DFT results

## orthorhombic In<sub>2</sub>ScTi<sub>5</sub> (Amm2, orthorhombic)
r2SCAN meta-GGA results
volume dependence of the magnetic moment, ∂ln m/∂ln V: 0.86
bulk modulus (K): 91.0 GPa

## orthorhombic Ca<sub>2</sub>Na<sub>3</sub>O<sub>6</sub>Ta (Fddd, orthorhombic)
r2SCAN meta-GGA results
incompressibility: 93 GPa